Simulation summary

1. Y4PTe3 (space group Cmmm), (201) surface, ending in Y over Y2PTe3: r2SCAN+rVV10 surface energy 0.7 J/m²
2. CdBrCl (space group R3m), (01-18) surface: r2SCAN+rVV10 surface energy 0.2 J/m²